Calculated properties

[r2SCAN+rVV10] K2CuAs (Cmcm): elastic constant (C44) = 26.3 GPa, elastic constant (C55) = 8.9 GPa, elastic constant (C66) = 4.7 GPa
[r2SCAN+rVV10] C44H26 (P-1): elastic constant (C45) = -1.2 GPa, elastic constant (C46) = 2.2 GPa, elastic constant (C56) = -0.7 GPa
[r2SCAN+rVV10] LaAg5Te4 (Immm) (remark: elastically unstable): elastic constant (C44) = 6.5 GPa, elastic constant (C55) = 0.8 GPa, elastic constant (C66) = -6.8 GPa
[r²SCAN] NaScP2S6 (Fdd2): elastic constant (C44) = 14.5 GPa, elastic constant (C55) = 4.9 GPa, elastic constant (C66) = 12.4 GPa
[r²SCAN] low-cristobalite AlPO4 (C2221): elastic constant (C44) = 53.6 GPa, elastic constant (C55) = 56.1 GPa, elastic constant (C66) = 20.3 GPa
[r²SCAN] Sc3TlB (Pm-3m): elastic constant (C11) = 179 GPa, elastic constant (C12) = 34.0 GPa, elastic constant (C44) = 54.4 GPa
[r²SCAN] La8In2Bi (C2/m): elastic constant (C46) = 1.2 GPa
[r²SCAN] MoO3 (molybdic oxide) (Cmcm): elastic constant (C11) = 125 GPa, elastic constant (C12) = 61.5 GPa, elastic constant (C13) = 90.5 GPa, elastic constant (C22) = 127 GPa, elastic constant (C23) = 68.0 GPa, elastic constant (C33) = 317 GPa
[r²SCAN] celsian-type BaAl2Ge2O8: elastic constant (C11) = 133 GPa, elastic constant (C12) = 40.8 GPa, elastic constant (C13) = 64.0 GPa, elastic constant (C22) = 164 GPa, elastic constant (C23) = 51.5 GPa, elastic constant (C33) = 110 GPa
[r²SCAN] ordered Sr0.8Ca0.2 (R-3m): elastic constant (C11) = 29.7 GPa, elastic constant (C12) = 7.2 GPa, elastic constant (C33) = 30.1 GPa
[r2SCAN+U] NiFeO(PO4) (Pnma): elastic constant (C11) = 219 GPa, elastic constant (C12) = 92.2 GPa, elastic constant (C13) = 127 GPa, elastic constant (C22) = 320 GPa, elastic constant (C23) = 118 GPa, elastic constant (C33) = 182 GPa
[r²SCAN] AgMg4(AsO4)3 (I-42d): elastic constant (C11) = 220 GPa, elastic constant (C12) = 84.0 GPa, elastic constant (C13) = 94.1 GPa, elastic constant (C33) = 159 GPa, elastic constant (C44) = 72.4 GPa, elastic constant (C66) = 62.6 GPa
[r²SCAN] TiV2Si2 (P4/mbm): elastic constant (C11) = 372 GPa, elastic constant (C12) = 109 GPa, elastic constant (C13) = 105 GPa, elastic constant (C33) = 298 GPa, elastic constant (C44) = 132 GPa, elastic constant (C66) = 132 GPa
[r²SCAN] LaCoGeN (P4/nmm): elastic constant (C11) = 219 GPa, elastic constant (C12) = 99.8 GPa, elastic constant (C13) = 100 GPa, elastic constant (C33) = 270 GPa, elastic constant (C44) = 75.2 GPa, elastic constant (C66) = 79.3 GPa
[r²SCAN] Sr11Ru10O33 (P-1): elastic constant (C44) = 74.7 GPa, elastic constant (C55) = 87.7 GPa, elastic constant (C66) = 70.1 GPa, elastic constant (C14) = 6.8 GPa, elastic constant (C15) = -13.1 GPa, elastic constant (C16) = -1.4 GPa
[r²SCAN] VP4 (C2/c): elastic constant (C44) = 19.6 GPa, elastic constant (C55) = 71.7 GPa, elastic constant (C66) = 108 GPa, elastic constant (C15) = 23.3 GPa, elastic constant (C25) = -0.7 GPa, elastic constant (C35) = 34.9 GPa